crystal; symmetry; method; result
tetradymite-type Sb2SeTe2; R-3m; r2SCAN+D3(BJ); "cell volume (hexagonal axes, 15 atoms) 463.3 Å³; volume per atom 30.89 Å³"
L12-ordered Cu3Ag; -; SevenNet-0 (machine-learned potential); cell volume (4 atoms) 53.51 Å³
tetragonal PbCdZn6Se8; P-42m; HSE06; "cell volume 411.3 Å³; number of formula units Z 1; volume per atom 25.71 Å³"
hexagonal La2Cu3Ga6; P-62m; PET-OMat-S (machine-learned potential); "cell volume 212.7 Å³; number of formula units Z 1; volume per atom 19.34 Å³"
cubic Ta2WRh; Fm-3m; PET-OMat-S (machine-learned potential); cell volume (Z = 4) 265.9 Å³
cubic ordered LiHf0.75Ti0.25RhPb; P-43m; HSE06; "cell volume (16 atoms) 265.6 Å³; volume per atom 16.60 Å³"
cubic Rb4AgAu3; Im-3m; r2SCAN+rVV10; "cell volume 533.6 Å³; number of atoms in the cell 16; volume per atom 33.35 Å³"
Zr3WReOsSi3; Pm; r2SCAN; "cell volume 145.3 Å³; number of formula units Z 1"
tetragonal CaPtSi3; I4mm; r2SCAN; "cell volume 175.7 Å³; number of atoms in the cell 10; volume per atom 17.57 Å³"
cubic Cs2GeI6; Fm-3m; r2SCAN; "cell volume 1578 Å³; number of atoms in the cell 36; volume per atom 43.84 Å³"
tetragonal RbKO; P4/nmm; PBEsol; cell volume (Z = 2) 141.3 Å³
tetragonal Zr2ReIn; P4/mmm; PBEsol; cell volume (4 atoms) 78.00 Å³